Task: estimate the DFT-r2SCAN result for Y3TlZnP4 (P-43m, cubic).
Answer: conventional cell volume 271.7 Å³ and number of formula units Z 1

Task: estimate the r2SCAN+D3(BJ) result for Fe2NiTe2 (Ibam, orthorhombic).
Answer: unit-cell volume 402.8 Å³ and number of atoms in the cell 20

Q: What does PBE+D3(BJ) give for MgCdCl4 (C2/m, monoclinic)?
A: The unit cell volume is 284.8 Å³ and the number of atoms in the cell is 12.

Task: estimate the DFT-r2SCAN result for FeGaGe (Fddd, orthorhombic).
Answer: unit cell volume 699.8 Å³ and number of formula units Z 16